Calculated properties

With an independent-particle absorption spectrum (r2SCAN, shifted to HSE06's gap), we obtain for monoclinic AlGaO₃ an abs. coeff. (589 nm) of 0.00 per μm, a 589 nm birefringence of 0.027 and a computed optical absorption edge minus bandgap of 0.12 eV.
In experiments on CsF (Fm-3m), the refractive index is 1.478 (291 K). Calculations on B1 cesium fluoride (gap: HSE06, wavelength: 589, thickness: 500) with an independent-particle absorption spectrum (r2SCAN, shifted to HSE06's gap) (remark: on HSE06's gap) yield an abs. coeff. (589 nm) of 0.00 per μm, a theoretical maximum solar cell efficiency for a film 500 nm thick of 0.0 %, a refractive index n (λ = 589 nm) of 1.53, a 589 nm birefringence of 0.000 and an Abbe number (νd) of 78.1.
Calculations on NaCuHfSe3 [Cmcm] (gap: HSE06, wavelength: 589, thickness: 500) with r2SCAN with independent particles and HSE06's gap yield an abs. coeff. (589 nm) of 4.18 per μm, a theoretical maximum solar cell efficiency for a film 500 nm thick of 29.8 % and an ion-clamped dielectric constant within the independent-particle approximation (IPA) of 8.46.